According to r²SCAN, B4 Gd1 Mn1 (#55) has a mean interband ε2 from 800 to 2500 nm of 24. According to r²SCAN+rVV10, Ba2 Bi3 Ca1 Pd4 (#115) has a mean interband ε2 from 800 to 2500 nm of 24. At the r²SCAN level, Cr1 Ir2 Pd1 (#166) shows a mean interband ε2 from 800 to 2500 nm of 65. At the r²SCAN level, Al1 B2 Ta5 (#140) shows a mean interband ε2 from 800 to 2500 nm of 34. According to r²SCAN, Hf1 Sn1 Tc1 (#139) has a mean interband ε2 from 800 to 2500 nm of 15. According to r²SCAN, La2 Pd1 Pt1 Sn4 (#6) has a mean interband ε2 from 800 to 2500 nm of 23. According to r²SCAN, Ge1 Nb1 Ni1 (#62) has a mean interband ε2 from 800 to 2500 nm of 31. According to r²SCAN, Ru2 V4 W3 (#164) has a mean interband ε2 from 800 to 2500 nm of 56.